Computed values

Crystal & Space group & Method & Remark & Result & experimental value \\
\hline
MoSeS & P-3m1 & r²SCAN+rVV10 & - & density 5.87 g/cm³; energy above competing phases 16 meV/atom; cohesive energy 4.78 eV/atom & - \\
amorphous Al56Zr26Hf18 oxide & - & r²SCAN+rVV10 & a learned potential made the glass & density 5.18 g/cm³ & - \\
B2 ZnY & Pm-3m & PBEsol & - & density 5.867 g/cm³; mean distance to the nearest neighbour 3.050 Å; lattice constant a 3.521 Å; mean distance from the Zn site to its 8 nearest neighbours 3.050 Å & a = 3.577 Å (CsCl type, 298 K) \\
ordered Ta0.25Nb0.75NO & Cm & r2SCAN & - & density 5.939 g/cm³; mean distance to the nearest neighbour 1.936 Å; lattice constant a 13.06 Å; lattice constant b 3.854 Å; lattice constant c 6.763 Å; β of the conventional cell 107.8 ° & - \\
Lu3SbO7 & Cmcm & r²SCAN+rVV10 & - & density 9.16 g/cm³; energy above competing phases -31 meV/atom; cohesive energy 6.59 eV/atom & - \\
Hf6Zr2C & Fm-3m & r2SCAN & - & density 11.33 g/cm³; energy above competing phases 110 meV/atom; cohesive energy 6.51 eV/atom; states at Fermi level 0.99 per eV per atom & - \\
SrNi2Ir3 & P6/mmm & PBEsol & - & density 13.57 g/cm³; energy above competing phases 22 meV/atom; states at Fermi level 1.00 per eV per atom & - \\
amorphous La46Hf37Zr17 oxide & - & r²SCAN+rVV10 & a learned potential made the glass & density 7.266 g/cm³; Young's modulus 116.512 GPa; mean coordination of the cations 6.614; mean bond length 2.297 Å; formation energy -3.759 eV/atom & - \\
Ca2ScO3 & Immm & vdW-DF-cx & - & density 3.85 g/cm³; energy above competing phases 56 meV/atom; states at Fermi level 0.27 per eV per atom & - \\
Nb2Te5 & P21/m & r²SCAN+rVV10 & - & density 7.15 g/cm³; energy above competing phases 39 meV/atom; cohesive energy 4.17 eV/atom; states at Fermi level 0.45 per eV per atom & - \\
amorphous Si94Ti6 oxynitride with 33% N & - & a learned potential & - & density 2.630 g/cm³; number density 77.365 atoms/nm³; mean coordination of the cations 4.023 & - \\
liebenbergite (Ni2SiO4) & - & r²SCAN+U & - & density 4.89 g/cm³ & density = 4.921 g/cm³ (olivine, X-ray cell) \\
FeTiO3 & P-1 & r²SCAN+U & - & density 4.74 g/cm³; energy above competing phases -15 meV/atom & FeTiO3 (ilmenite, R-3): density = 4.8 g/cm³ (average for mineral) \\
BaAu4Ga4 & P42/nmc & r2SCAN & - & density 10.66 g/cm³; energy above competing phases 4 meV/atom; cohesive energy 3.47 eV/atom; states at Fermi level 0.40 per eV per atom & - \\
As2Se3 & Pna21 & r²SCAN+D4 & - & density 4.52 g/cm³; energy above competing phases 22 meV/atom & As2Se3 (amorphous): density = 4.62 g/cm³ (290 K) \\
GdBiO3 & P31m & r2SCAN & - & density 9.07 g/cm³; energy above competing phases 102 meV/atom; cohesive energy 5.40 eV/atom & - \\